DFT results

r2SCAN + spin-orbit coupling run on Fe3Si (I4/mmm, no. 139) finished: magnetic anisotropy constant K = -0.67 MJ/m³, magnetocrystalline anisotropy (MCA) = -0.064 meV per magnetic atom, spin magnetization = 1.86 T; vs experimental value: Fe3Si (D0_3 (AlFe3 type), Fm-3m): magnetic anisotropy constant = 0.0108 MJ/m³ (0 K); Fe3Si (Fm-3m): saturation magnetisation = 1.24 T
r2SCAN shifted to the HSE06 gap run on CmAlH6 (R-3m) finished: photon energy at which the direct absorption coefficient reaches 1 μm⁻¹ = 3.31 eV, theoretical absorption edge offset above E_g = 0.29 eV, photon energy at which the direct absorption coefficient reaches 10 μm⁻¹ = 3.37 eV, absorption coefficient at 589 nm from direct transitions = 0.00 per μm, photovoltaic efficiency limit of a 0.5 μm film from direct optical transitions = 2.0 %
r²SCAN run on Li2Mg8Ni (C2/m, no. 12) finished: reflectance at a wavelength of 450 nm = 79 %, reflectance at a wavelength of 550 nm = 80 %, reflectance at a wavelength of 633 nm = 78 %, reflectance at a wavelength of 650 nm = 77 %
r²SCAN run on FeCoNiAl (F-43m, no. 216), neutral Al-on-Fe antisite (AlFe), cell size N_atoms = 32 finished: average outward displacement of the defect's nearest neighbors = 0.016 Å, maximum change in position of a host atom = 0.023 Å
r2SCAN+rVV10 shifted to the HSE06 gap run on Cs2AuHgCl (P4/nmm, no. 129) finished: theoretical absorption edge offset above E_g = 0.99 eV, photon energy at which the direct absorption coefficient reaches 10 μm⁻¹ = 1.39 eV, absorption coefficient at 589 nm from direct transitions = 19 per μm, photovoltaic efficiency limit of a 0.5 μm film from direct optical transitions = 3.3 %
HSE06 + spin-orbit coupling run on Ga2Se2S (Cc), electrons finished: thermoelectric power at 600 K and a carrier density of 1e+18 cm⁻³ = -391 μV/K, thermoelectric power at 600 K and a carrier density of 1e+19 cm⁻³ = -203 μV/K, thermoelectric power at 600 K and a carrier density of 1e+20 cm⁻³ = -70 μV/K
r²SCAN run on SrMg2GaSi (I4mm) finished: ω_p = 4.04 eV, rms Fermi velocity ⟨v_F²⟩^(1/2) = 7.48 ×10⁵ m/s, ρλ = 23.5 ×10⁻¹⁶ Ω m², lowest free-carrier plasma energy = 3.00 eV, highest plasma frequency ω_p in any direction = 4.47 eV, ρ_0λ along the best axis = 19.6 ×10⁻¹⁶ Ω m²
HSE06 run on Rb3AcTa2O8 (P-3m1, no. 164) finished: theoretical smallest valence-to-conduction band separation at the same k-point = 5.59 eV, theoretical band gap in the presence of spin-orbit coupling = 5.54 eV, theoretical minimum direct band gap with spin-orbit coupling = 5.56 eV
HSE06 run on Mg2CdZn2O5 (R-3m, no. 166) finished: theoretical maximum gap around the Fermi energy = 3.215 eV, theoretical HOMO-LUMO gap = 3.215 eV
HSE06 run on CoRhAs2 (Pmc2_1, no. 26) finished: E_f = -0.4 eV atom⁻¹
r2SCAN+rVV10 run on C15H17ClCuN2O2 (P-1) finished: distance to the convex hull = 193 meV per atom, cohesive energy = 4.81 eV atom⁻¹, calculated density = 1.69 g/cm³
r2SCAN+rVV10 run on ZrCu2Ni2Ga (Imm2, no. 44) finished: E_f = -0.3 eV atom⁻¹